First-principles data

- monoclinic HfO2, complex of an oxygen interstitial and substitutional silicon on the hafnium site: DFT-HSE06 net magnetic moment of the defect with charge +2 0 μ_B, net magnetic moment of the defect with charge +1 1 μ_B, net magnetic moment of the defect with charge 0 0 μ_B, net magnetic moment of the defect with charge -2 0 μ_B